Simulation summary

Formula & Symmetry & System & Method & Remark & Result \\
\hline
K₃PaSn₂S₆ & C2/m, monoclinic & W_{Pa} center, in the growth that favours it most & r²SCAN+rVV10 with HSE06 band edges & - & defect formation enthalpy with the Fermi energy at midgap 1.97 eV \\
WNi2Ir & I-4m2 & - & r2SCAN meta-GGA & - & unscreened Drude ħω_p 4.61 eV; smallest eigenvalue of the unscreened plasma frequency tensor 4.48 eV; lowest bulk plasmon energy 16.49 eV; solar absorptivity of the opaque material 40 %; visible transmittance T_vis at a film thickness of 10 nm 13 %; width of the energy range where the principal components of Re ε differ in sign 0.00 eV \\
C10H12CoN6O6 & C2/c & - & HSE06 hybrid DFT & - & computed Eg 3.1 eV \\
C₂₂H₁₀Br₂F₄ & P-1, triclinic & - & r²SCAN+rVV10 & - & B/G 2.23; speed of sound (longitudinal) 3.07 km s⁻¹; vt 1.62 km s⁻¹; average sound velocity 1.82 km s⁻¹; TD 242 K; minimum lattice thermal conductivity 0.71 W/(m·K) \\
Sc₄GeTe₂S & P2/m, monoclinic & - & r2SCAN meta-GGA & - & worst-axis resistivity scaling figure of merit ρ0 × λ 52.3 ×10⁻¹⁶ Ω m² \\
Sr₂InTaO₆ & P2₁/c, monoclinic & Ti_{Ta} center & r²SCAN with HSE06 band edges & further charges may be stable & full width at half maximum of the emission band at 300 K for electron capture at charge 0 0.63 eV \\
RbLi₂TeCl & I4mm, tetragonal & - & r²SCAN+rVV10 & - & density-of-states mass of conduction electrons 0.44 m0; conduction band effective density of states Nc at 300 K 7.4e+18 cm^-3; gap to the next-higher conduction band 1.55 eV; mh* 1.1 m0; hole density-of-states effective mass 6.6 m0; VB effective density of states at 300 K 4.2e+20 cm^-3 \\
Sr₂Au₄SnSi₃ & P-4m2, tetragonal & - & r2SCAN meta-GGA & - & 5d-projected electron count per Au site in the occupied bands 9.6; centre of gravity of the occupied Au 5d states with respect to the Fermi energy -5.33 eV; 5s-projected electron count per Sn site in the occupied bands 1.6; centre of gravity of the occupied Sn 5s states with respect to the Fermi energy -7.47 eV; 5p-projected electron count per Sn site in the occupied bands 2.9; centre of gravity of the occupied Sn 5p states with respect to the Fermi energy -3.50 eV \\
monoclinic lithium boron nitride & - & Si_{B} center, in the growth that favours it most & r²SCAN with HSE06 band edges & - & E_form at the VBM (q = +1) 0.25 eV; E_form at the VBM (q = 0) 3.18 eV; E_form at the VBM (q = -1) 5.86 eV; E_form at the VBM (q = -2) 10.50 eV; E_form at the VBM (q = -3) 15.44 eV \\
delafossite copper scandium oxide & R-3m, rhombohedral & - & r2SCAN meta-GGA & - & lowest optical phonon frequency at Γ (imaginary shown as negative) -254.4 cm⁻¹ \\
Cu3TaTe4 & P-43m & - & r2SCAN meta-GGA & - & temperature coefficient of the conduction band edge at 300 K (fixed lattice) -0.16 meV/K; conduction band edge shift due to zero-point motion in a fixed cell -13 meV; electron–phonon renormalisation of the conduction band minimum at 300 K with fixed lattice parameters -52 meV \\
KCuCoBr5 & C2/c & - & r²SCAN+U+rVV10 & - & magnetic moment 0.0 Bohr magnetons per atom \\
K2Na2F5 & C2/m & - & HSE06 hybrid DFT & - & largest sphere-integrated F moment magnitude 0.58 Bohr magnetons \\
Ga₂BiAs & I-42d, tetragonal & - & r²SCAN+rVV10 & - & minimum Ga–As interatomic distance 2.47 angstrom; minimum Ga–Bi interatomic distance 2.71 angstrom \\
Ba2SF2 & P-3m1 & - & GLLB-SC & - & CBM effective mass 0.73 m0 \\
FePd₂Cu₅ & Pbam, orthorhombic & - & r2SCAN meta-GGA & - & average atomic basin volume of iron from Bader analysis 10.8 Å3; average atomic basin volume of palladium from Bader analysis 15.9 Å3; average atomic basin volume of copper from Bader analysis 11.5 Å3 \\
MgTi₂TaN₄ & P4/mmm, tetragonal & - & r2SCAN meta-GGA & - & incompressibility 287 GPa \\
Ga/InAlP₂(110) Schottky contact & - & - & r²SCAN with HSE06 band edges & this method failed a lab check: a barrier's change between two contacts on one III–V crystal; this method failed a lab check: a barrier's change between two nitrides or other such compounds on Si or Ge & n-type Schottky barrier height 1.21 eV; p-type Schottky barrier height 1.02 eV \\
Cd6S2Se3Te & Cm & - & Stillinger-Weber (force field) & - & atomic volume 28 Å³/atom \\
C₇H₇NO₂S & P2₁/c, monoclinic & - & r²SCAN+rVV10 & - & E_hull 399 meV atom⁻¹; cohesive energy per atom 4.71 eV/atom; mass density 1.58 g cm⁻³ \\
Sr₃Ir₃Si₂ & Pnma, orthorhombic & - & r2SCAN meta-GGA & - & average atomic basin volume of strontium from Bader analysis 18.5 Å3; average atomic basin volume of iridium from Bader analysis 30.3 Å3; average atomic basin volume of silicon from Bader analysis 14.4 Å3 \\
ZnMoN₂ (11-20) surface & P6₃mc, hexagonal & 5.8 Å film & HSE06 hybrid DFT & - & computed minimum vertical band gap 0.524 eV \\
NH4VO(PO4)·H2O & P21 & - & r²SCAN+U+rVV10 & - & cv at 298 K 0.952 J/(g K) \\
GdBi₂O₄F & P4/mmm, tetragonal & - & r²SCAN shifted to the HSE06 gap & - & long-wavelength index of refraction 2.14; ε∞ 4.59; refractive index at 589 nm 2.22; double refraction at long wavelengths 0.010; birefringence (λ = 589 nm) 0.045; threshold energy for direct absorption of 1 per micrometer 2.84 eV \\